Pd2Si5GeP4 (P1), -1.5% uniaxial strain along [010] | r2SCAN | elastic strain energy 2.294 meV atom⁻¹ | uniaxial stress (+ tensile, − compressive) -2.819 GPa
ZrSe3, 2D form, +2.4% biaxial strain in its plane | LDA | elastic strain energy 8.693 meV atom⁻¹ | avg. in-plane σ_2D (tension > 0) 2.577 N/m
Nb2CdO6 (C2/m), -1.2% biaxial strain in the (001) plane | PET-OMAD-S (machine-learned potential) | elastic strain energy 2.678 meV atom⁻¹ | avg. in-plane stress (+ = tension) -2.650 GPa
FeCrSr4O6 (C2/m), -1.6% uniaxial strain along [001] | vdW-DF2 (remark: doubtful) | elastic strain energy 4.415 meV atom⁻¹ | uniaxial stress (+ tensile, − compressive) -3.653 GPa
SnIn2MgAs4 (I-42m), +1% biaxial strain in the (001) plane | r2SCAN | elastic strain energy 1.246 meV atom⁻¹ | avg. in-plane stress (+ = tension) 0.704 GPa
Ag5LaSe4 (C2/m), +1.6% biaxial strain in the (100) plane | MACE-MPA-0 (machine-learned potential) | elastic strain energy 1.937 meV atom⁻¹ | avg. in-plane stress (+ = tension) 0.768 GPa
CsKPdGe2 (P-6m2), +1% biaxial strain in the (10-10) plane | SOGGA | elastic strain energy 2.007 meV atom⁻¹ | avg. in-plane stress (+ = tension) 0.820 GPa
CdAg2GeSe2Te2 (C2), +0.5% uniaxial strain along [010] | r2SCAN | elastic strain energy 0.056 meV atom⁻¹ | uniaxial stress (+ tensile, − compressive) 0.123 GPa
CaF2-type NiSi2, +1.5% biaxial strain in the (001) plane, other dimensions held | SevenNet-l3i5 (machine-learned potential) | elastic strain energy 5.498 meV atom⁻¹ | avg. in-plane stress (+ = tension) 4.168 GPa
RbCs3OI2 (Immm), -1% biaxial strain in the (001) plane | r2SCAN | elastic strain energy 0.921 meV atom⁻¹ | avg. in-plane stress (+ = tension) -0.289 GPa
davemaoite (CaSiO3) (Pm-3m), +2% uniaxial strain along [001] | r2SCAN | elastic strain energy 3.063 meV atom⁻¹ | uniaxial stress (+ tensile, − compressive) 5.269 GPa
Cu2NbTi3 (P4/mmm), -1.2% biaxial strain in the (100) plane | PBEsol (remark: doubtful) | elastic strain energy 0.440 meV atom⁻¹
delta′-Ti2N, +2% biaxial strain in the (001) plane, other dimensions held | GFN1-xTB (tight binding) | elastic strain energy 13.19 meV atom⁻¹ | avg. in-plane stress (+ = tension) 7.871 GPa
PbSnTe2 (P4/mmm), -2.25% biaxial strain in the (001) plane | PET-MAD-S 1.6 (machine-learned potential) | elastic strain energy 12.38 meV atom⁻¹ | avg. in-plane stress (+ = tension) -2.796 GPa
Ca4SSe3 (Cmmm), -3.6% biaxial strain in the (001) plane | PBEsol | elastic strain energy 24.04 meV atom⁻¹ | avg. in-plane stress (+ = tension) -4.605 GPa
Rb2TiCl4Br2 (I4/mmm), +2.4% biaxial strain in the (001) plane | PBEsol | elastic strain energy 1.811 meV atom⁻¹ | avg. in-plane stress (+ = tension) 0.401 GPa
InIr2Y2 (Immm), -1.5% biaxial strain in the (100) plane | PET-OMAD-S (machine-learned potential) | elastic strain energy 5.076 meV atom⁻¹ | avg. in-plane stress (+ = tension) -2.629 GPa
Mo6Nb (R-3m), +1.2% biaxial strain in the (0001) plane | MACE-MPA-0 (machine-learned potential) | elastic strain energy 5.036 meV atom⁻¹ | avg. in-plane stress (+ = tension) 4.152 GPa
pyrochlore-type Sc2Si2O7, -3% biaxial strain in the (111) plane | PBEsol (remark: doubtful: two programs disagree under PBEsol) | elastic strain energy 26.83 meV atom⁻¹
Ag3CuBa2O4 (C2/m), +2.4% biaxial strain in the (001) plane, other dimensions held | r2SCAN | elastic strain energy 9.573 meV atom⁻¹ | avg. in-plane stress (+ = tension) 3.608 GPa
Ag5Sr (P6/mmm), +3% biaxial strain in the (11-20) plane | LDA (remark: doubtful) | elastic strain energy 16.05 meV atom⁻¹
orthorhombic Cu2BaSe2, +2.4% biaxial strain in the (001) plane | MACE-MPA-0 (machine-learned potential) | elastic strain energy 6.508 meV atom⁻¹ | avg. in-plane stress (+ = tension) 1.838 GPa
bcc Nb, +5.4% shear strain between [110] and [001] | GFN1-xTB (tight binding) | elastic strain energy 6.198 meV atom⁻¹ | τ 2.200 GPa
In2TeSe (Cm), +1% uniaxial strain along [010] | rVV10 (remark: doubtful: it relaxed to a cell whose proportions differ from the given one's by over 8%) | elastic strain energy 0.382 meV atom⁻¹ | uniaxial stress (+ tensile, − compressive) 0.391 GPa
SrBaO4 (Cmmm), +1% biaxial strain in the (100) plane | LDA | elastic strain energy 1.763 meV atom⁻¹ | avg. in-plane stress (+ = tension) 1.907 GPa
Ag2HgSnSe4 (Pmn21), +1% uniaxial strain along [010] | SOGGA | elastic strain energy 0.296 meV atom⁻¹ | uniaxial stress (+ tensile, − compressive) 0.362 GPa
γ-TeO2 (P212121), -2.4% uniaxial strain along [100] | r2SCAN | elastic strain energy 1.747 meV atom⁻¹ | uniaxial stress (+ tensile, − compressive) -1.478 GPa
Cu2MgSiS4 (Pmn2_1), -1.2% biaxial strain in the (010) plane | SevenNet-l3i5 (machine-learned potential) | elastic strain energy 1.927 meV atom⁻¹ | avg. in-plane stress (+ = tension) -1.352 GPa
Al7As2Sb5 (R3m), -1% uniaxial strain along [11-20] | PET-OMAD-S (machine-learned potential) | elastic strain energy 0.656 meV atom⁻¹ | uniaxial stress (+ tensile, − compressive) -0.775 GPa
L12 Mn3Ge (Pm-3m), -1% biaxial strain in the (001) plane | PET-OMat-S (machine-learned potential) | elastic strain energy 1.123 meV atom⁻¹ | avg. in-plane stress (+ = tension) -1.541 GPa
AlGaBAs3 (P3m1), +3% biaxial strain in the (0001) plane, other dimensions held | SevenNet-0 (machine-learned potential) | elastic strain energy 16.50 meV atom⁻¹ | avg. in-plane stress (+ = tension) 4.194 GPa
Al5BNP3As2 (Pm), +2% biaxial strain in the (100) plane | PBEsol | elastic strain energy 7.601 meV atom⁻¹ | avg. in-plane stress (+ = tension) 3.383 GPa